Simulation summary

compound & symmetry & functional & result \\
\hline
Ca4YAu5 & P4/mmm & DFT-r2SCAN & energy above hull (E$_{hull}$) 35 meV/atom; E$_{coh}$ per atom 3.80 eV per atom; density of states at the Fermi energy 0.67 per eV per atom; bare electronic specific heat coefficient γ 15.8 mJ/(mol K²); density 8.75 g/cm³; DFT+SOC formation energy -0.852 eV per atom \\
Ga$_2$Zn$_2$Pt$_2$Sc & R-3m & DFT-r2SCAN & energy above hull (E$_{hull}$) 58 meV/atom; E$_{coh}$ per atom 4.15 eV per atom; density of states at the Fermi energy 0.47 per eV per atom; bare electronic specific heat coefficient γ 7.84 mJ/(mol K²); density 10.29 g/cm³; DFT+SOC formation energy -0.709 eV per atom \\
HfZr2TiCu2 & P4mm & DFT-r2SCAN & energy above hull (E$_{hull}$) 13 meV/atom; E$_{coh}$ per atom 5.16 eV per atom; density of states at the Fermi energy 0.54 per eV per atom; bare electronic specific heat coefficient γ 7.62 mJ/(mol K²); density 8.22 g/cm³; DFT+SOC formation energy -0.122 eV per atom \\
Al$_2$Zn$_{10}$Y & Fmmm & DFT-r2SCAN & energy above hull (E$_{hull}$) 24 meV/atom; E$_{coh}$ per atom 2.19 eV per atom; density of states at the Fermi energy 0.22 per eV per atom; bare electronic specific heat coefficient γ 6.8 mJ/(mol K²); density 6.57 g/cm³ \\
In$_3$Zr$_2$Hf$_4$N$_3$ & C2/c & DFT-r2SCAN & energy above hull (E$_{hull}$) 0.0 meV/atom; E$_{coh}$ per atom 6.03 eV per atom; density of states at the Fermi energy 0.36 per eV per atom; bare electronic specific heat coefficient γ 10.2 mJ/(mol K²); density 10.45 g/cm³; DFT+SOC formation energy -1.169 eV per atom \\
Ni$_6$MnV & P4/mmm & DFT-r2SCAN & energy above hull (E$_{hull}$) 10 meV/atom; E$_{coh}$ per atom 4.68 eV per atom; density of states at the Fermi energy 0.61 per eV per atom; bare electronic specific heat coefficient γ 11.44 mJ/(mol K²); density 8.63 g/cm³ \\
PdZn11In & C2/m & DFT-r2SCAN & energy above hull (E$_{hull}$) 78 meV/atom; E$_{coh}$ per atom 1.80 eV per atom; density of states at the Fermi energy 0.29 per eV per atom; bare electronic specific heat coefficient γ 8.8 mJ/(mol K²); density 7.75 g/cm³ \\
Pa$_2$GdO$_6$ & Immm & DFT-r2SCAN & energy above hull (E$_{hull}$) 0.0 meV/atom; E$_{coh}$ per atom 7.70 eV per atom; density of states at the Fermi energy 0.36 per eV per atom; bare electronic specific heat coefficient γ 7.65 mJ/(mol K²); density 9.89 g/cm³; DFT+SOC formation energy -3.957 eV per atom \\